Calculated properties

crystal  space group  functional  result
ordered Y2S0.5Te2.5  C2/m, No. 12  MACE-MPA-0 (machine-learned potential)  arithmetic mean of the Voigt and Reuss shear moduli 17.40 GPa; E_Hill 43.63 GPa; ν_VRH 0.254; longitudinal wave velocity of the polycrystalline aggregate 3.221 km s⁻¹; S-wave velocity of the polycrystalline material 1.851 km s⁻¹; elastic-constant Debye temperature TD 189.8 K
AgGaSeTe  I212121, No. 24  r2SCAN meta-GGA  arithmetic mean of the Voigt and Reuss shear moduli 16.74 GPa; E_Hill 45.18 GPa; ν_VRH 0.350; longitudinal wave velocity of the polycrystalline aggregate 3.545 km s⁻¹; S-wave velocity of the polycrystalline material 1.704 km s⁻¹
K2CaIBr3  Cm, No. 8  DFT (PBEsol)  arithmetic mean of the Voigt and Reuss shear moduli 8.84 GPa; E_Hill 22.34 GPa; Γ-point frequency of the computational cell's topmost phonon branch 200.7 1/cm; mixing energy relative to K2CaBr4 and K2CaI4 in the C2/m structure -2.736 meV/atom; ν_VRH 0.263; longitudinal wave velocity of the polycrystalline aggregate 2.849 km s⁻¹
Ta2RuPt  Cmmm, No. 65  SevenNet-0 (machine-learned potential)  arithmetic mean of the Voigt and Reuss shear moduli 30.37 GPa; E_Hill 85.92 GPa; Γ-point frequency of the computational cell's topmost phonon branch 141.5 1/cm; ν_VRH 0.415; longitudinal wave velocity of the polycrystalline aggregate 3.531 km s⁻¹; S-wave velocity of the polycrystalline material 1.349 km s⁻¹
Ba2CuAgC  P4/mmm, No. 123  MACE-MPA-0 (machine-learned potential)  arithmetic mean of the Voigt and Reuss shear moduli 14.48 GPa; E_Hill 38.05 GPa; stiffness matrix element C11 70.43 GPa; stiffness matrix element C12 9.12 GPa; stiffness matrix element C13 13.19 GPa; stiffness matrix element C33 99.97 GPa
ordered LiAlSe0.5Te1.5  C2, No. 5  PET-MAD-S 1.6 (machine-learned potential)  arithmetic mean of the Voigt and Reuss shear moduli 15.48 GPa; E_Hill 39.77 GPa; Γ-point frequency of the computational cell's topmost phonon branch 355.2 1/cm; ν_VRH 0.284; longitudinal wave velocity of the polycrystalline aggregate 3.634 km s⁻¹; S-wave velocity of the polycrystalline material 1.995 km s⁻¹
YScSb  I4/mmm, No. 139  PET-OMat-S (machine-learned potential)  arithmetic mean of the Voigt and Reuss shear moduli 40.18 GPa; E_Hill 100.6 GPa; stiffness matrix element C11 103.7 GPa; stiffness matrix element C12 47.19 GPa; stiffness matrix element C13 44.02 GPa; stiffness matrix element C33 134.3 GPa
ZnSc2SnO6  R3, No. 146  MACE-MPA-0 (machine-learned potential)  arithmetic mean of the Voigt and Reuss shear moduli 59.80 GPa; E_Hill 157.4 GPa; stiffness matrix element C11 252.0 GPa; stiffness matrix element C12 123.8 GPa; stiffness matrix element C13 85.74 GPa; stiffness matrix element C33 207.1 GPa
FePt6Zn  P4/mmm, No. 123  MACE-MPA-0 (machine-learned potential)  arithmetic mean of the Voigt and Reuss shear moduli 82.34 GPa; E_Hill 220.0 GPa; stiffness matrix element C11 299.7 GPa; stiffness matrix element C12 181.5 GPa; stiffness matrix element C13 188.2 GPa; stiffness matrix element C33 297.8 GPa
ZrFe2In  P4/mmm  MACE-MPA-0 (machine-learned potential)  arithmetic mean of the Voigt and Reuss shear moduli 60.15 GPa; E_Hill 153.9 GPa; stiffness matrix element C11 188.4 GPa; stiffness matrix element C12 78.88 GPa; stiffness matrix element C13 84.72 GPa; stiffness matrix element C33 172.8 GPa
W4Se5STe2  P1  SevenNet-0+D3(BJ) (machine-learned potential)  arithmetic mean of the Voigt and Reuss shear moduli 16.33 GPa; E_Hill 44.41 GPa; Γ-point frequency of the computational cell's topmost phonon branch 337.0 1/cm; mixing energy relative to W2S3Te and W2Se3Te in the Cm structure -0.115 meV/atom; ν_VRH 0.360
Mg4Ag5PdSn2  Cm, No. 8  PET-MAD-S 1.6 (machine-learned potential)  arithmetic mean of the Voigt and Reuss shear moduli 22.70 GPa; E_Hill 61.69 GPa; Γ-point frequency of the computational cell's topmost phonon branch 242.2 1/cm; mixing energy relative to Mg2Pd3Sn and Mg2Ag3Sn in the P-3m1 structure -5.179 meV/atom; ν_VRH 0.359; longitudinal wave velocity of the polycrystalline aggregate 3.731 km s⁻¹